First-principles data

triclinic C4H5BrClN3 (P-1), (001)-plane biaxial strain: +3%
functional: DFT-LDA
calculated smallest valence-to-conduction band gap at the same k-point: 2.400 eV

cubic Cs2I6LiY (Fm-3m)
functional: DFT (PBEsol)
calculated smallest valence-to-conduction band gap at the same k-point: 2.891 eV

rhombohedral ordered In0.2Ga0.8P0.2As0.8 (R3m), P = 2 GPa
functional: HSE06 hybrid DFT
calculated smallest valence-to-conduction band gap at the same k-point: 1.100 eV

Rb2KIrCl6 (I4/m)
functional: HSE06 hybrid DFT
calculated smallest valence-to-conduction band gap at the same k-point: 3.635 eV